According to GGA-PBEsol, CuRuTaMg (F-43m) has a volume of the conventional unit cell of 236.9 Å³ and a number of atoms in the cell of 16.